- TiRuFeGe (space group No. 216): DFT (PBEsol) volume of the unit cell 203.3 Å³, number of formula units Z 4
- MgIn2Se4 (space group No. 82): DFT-LDA volume of the unit cell 381.8 Å³, number of atoms in the cell 14
- MnFe2Co (space group No. 166): MEAM (force field) volume of the unit cell (hexagonal axes) 141.1 Å³, number of atoms in the cell 12
- SnSiC2 (space group P-4m2): r2SCAN meta-GGA volume of the unit cell 51.95 Å³, number of formula units Z 1
- TaPtCu4 (space group No. 216): EAM (force field) volume of the unit cell (Z = 4) 307.0 Å³
- Sc2SnSe2S2 (space group No. 8): DFT (PBEsol) volume of the unit cell (14 atoms) 336.9 Å³
- C15 GdFe2: DFT (PBE) volume of the unit cell 391.0 Å³, number of formula units Z 8, volume per atom 16.29 Å³
- In6Al2O (space group No. 225): PET-OMat-S (machine-learned potential) volume of the unit cell (Z = 4) 832.7 Å³
- RhSb3 (space group No. 204): DFT (PBE) volume of the unit cell (32 atoms) 822.0 Å³
- RbVCrO6 (space group No. 74): DFT-LDA volume of the unit cell (Z = 4) 454.1 Å³
- BaAg2Al (space group No. 166): DFT (PBE) volume of the unit cell (hexagonal axes, Z = 3) 328.2 Å³, volume per atom 27.35 Å³
- B6N5P (space group No. 8): PBE+D3(BJ) volume of the unit cell 260.9 Å³, number of atoms in the cell 24
- Mg2CdZnS4 (space group No. 121): r2SCAN meta-GGA volume of the unit cell (16 atoms) 359.5 Å³
- AuCuGa2Te3Se (space group No. 8): r2SCAN meta-GGA volume of the unit cell (Z = 2) 436.2 Å³
- BaTeF6 (space group C2/m): SevenNet-l3i5 (machine-learned potential) volume of the unit cell (Z = 2) 419.9 Å³
- AgPd4Sn (space group No. 216): DFT (PBEsol) volume of the unit cell 401.9 Å³, number of atoms in the cell 24
- CoPdCu (space group No. 164): DFT (PBEsol) volume of the unit cell (6 atoms) 73.90 Å³
- HgPt2Te2 (space group R-3m): r2SCAN+rVV10 volume of the unit cell (hexagonal axes, Z = 3) 340.8 Å³, volume per atom 22.72 Å³
- LiBr3 (space group No. 12): r2SCAN+rVV10 volume of the unit cell (Z = 2) 212.5 Å³
- MgAs2O6 (space group C2/c): r2SCAN meta-GGA volume of the unit cell 460.8 Å³, number of atoms in the cell 36, volume per atom 12.80 Å³
- VCo2Sn3 (space group No. 65): SevenNet-0 (machine-learned potential) volume of the unit cell (Z = 2) 218.2 Å³
- Ga2B3P5 (space group No. 44): r2SCAN meta-GGA volume of the unit cell (Z = 2) 294.2 Å³, volume per atom 14.71 Å³
- YAsTeSe (space group R3m): DFT-LDA volume of the unit cell (hexagonal axes, 12 atoms) 310.1 Å³
- PdCuC (space group Cmcm): r2SCAN meta-GGA volume of the unit cell (Z = 48) 1719 Å³
- Ba2Mn2Sb3Bi (space group No. 71): PET-OMat-S (machine-learned potential) volume of the unit cell (Z = 2) 502.3 Å³
- HfZrTa2Se8 (space group No. 10): rev-vdW-DF2 volume of the unit cell 279.2 Å³, number of atoms in the cell 12, volume per atom 23.27 Å³
- NaAg2GaF6 (space group No. 14): r2SCAN0 volume of the unit cell 255.6 Å³, number of atoms in the cell 20
- Rb3VO3F2 (space group No. 42): PBE+U volume of the unit cell (Z = 8) 1490 Å³
- bcc Co: EAM (force field) volume of the unit cell (2 atoms) 22.31 Å³
- Ba2AlO3Cl (space group No. 129): DFT (PBEsol) volume of the unit cell (Z = 2) 234.8 Å³
- HfTe2 (space group No. 186): r2SCAN+D3(BJ) volume of the unit cell (Z = 2) 187.3 Å³, volume per atom 31.21 Å³
- MgZnNiMnTi4O12 (space group No. 1): r2SCAN+U volume of the unit cell (Z = 1) 208.2 Å³